DFT results

When tetragonal Ni-Fe-Al compound Ni3FeAl4 [P4/mmm] is calculated with r²SCAN, the elastic constant C33 is 203.3 GPa, the elastic constant C44 is 136.5 GPa, the Poisson's ratio (Hill average) is 0.314, the longitudinal speed of sound in a polycrystal is 6.846 km/s, the transverse speed of sound in a polycrystal is 3.562 km/s and the elastic Debye temperature is 523.2 K.
We ran r2SCAN+rVV10 on the (210) surface of LiSrAs [Pnma] and found that its surface energy is 0.83 J/m2.
We ran HSE06 on orthorhombic MgSnO2F2 [Pca21] and found that its computed least direct gap is 4.37 eV.
When PtSe2(0001) [P-3m1] grown on CaSc2O4(001) [Pnma] is calculated with r2SCAN+rVV10, the shortest distance across is 2.81 Å and the interface dipole is 0.17 eV.
When holes in orthorhombic bismuth metasilicate [Cmc21] is calculated with r2SCAN with spin–orbit coupling, the Seebeck coefficient at 900 K (doping 1e+18 per cm³) is 754 μV/K, the Seebeck coefficient at 900 K (doping 1e+19 per cm³) is 556 μV/K, the Seebeck coefficient at 900 K (doping 1e+20 per cm³) is 359 μV/K and the Seebeck coefficient at 900 K (doping 1e+21 per cm³) is 176 μV/K.
When monoclinic C18H16 [C2/c] is calculated with HSE06, the computed band gap is 2.96 eV.
When orthorhombic Co-Pd compound Co5Pd [Cmmm] is calculated with r²SCAN, the energy of formation is 0.05 eV/atom.
We ran a learned potential, harmonic, on a structure that the potential relaxed and DFT didn't on hexagonal Zr-Rh-In compound ZrRhIn [P-62m] and found that its lowest optical phonon at Γ (negative if imaginary) by a learned potential is 93 cm⁻¹, its highest phonon at Γ without the LO shift by a learned potential is 219 cm⁻¹, its lowest phonon among the waves that double the cell (negative if imaginary) by a learned potential is 43 cm⁻¹, its most imaginary phonon (negative, or 0 if there is none) by a learned potential is 0 cm⁻¹, its top of the phonon spectrum by a learned potential is 241 cm⁻¹ and its mean phonon frequency by a learned potential is 142 cm⁻¹.
We ran r2SCAN+rVV10 on monoclinic C4H4BrCuO4PS [P21/c] and found that its energy above hull is 254 meV/atom, its cohesive energy is 4.64 eV/atom and its density is 2.72 g/cm³.
We ran PBEsol with spin–orbit coupling on trigonal BaLa2Te3 (barium lanthanum telluride) [P-3m1] and found that its resistivity at 300 K (a) is 35 μΩ cm and its resistivity at 300 K (c) is 57 μΩ cm.
When an oxygen substitutional on sulfur in orthorhombic Ge2S3 [Pnma] (Wyckoff position 4c at (0.27, 0.25, 0.71), growth conditions giving the defect its lowest formation energy) is calculated with r2SCAN+rVV10 with HSE06 band edges, the formation energy with Fermi level at valence band top (charge 0) is 0.62 eV.
We ran r²SCAN on tetragonal Sr2BeN2 (strontium beryllium nitride) [I4/mmm] (in the Ca2BeN2 lattice) and found that its computed smallest direct gap is 1.474 eV.